formula  symmetry  system  functional  cell volume per atom [Å³ per atom]
Cs2U2NpSe6  C2/m, monoclinic  -  r2SCAN+rVV10  36
NiInGaO4  P4122  -  r2SCAN+U  11
Zn3Al3Si2TaO14  P321, trigonal  -  r2SCAN-L  11
NbRh7  Fm-3m, cubic  -  OFR2  14
Ba3Pt8Ga  R3m, rhombohedral  -  r2SCAN meta-GGA  21
SrCa5Pt3Li3  Cm, monoclinic  under 2 GPa  HSE06 hybrid DFT  27
ordered K0.5Na0.5TiTe2  P2/c, monoclinic  -  r2SCAN meta-GGA  29
La2Pd15Cd2  R-3m, rhombohedral  -  r2SCAN meta-GGA  18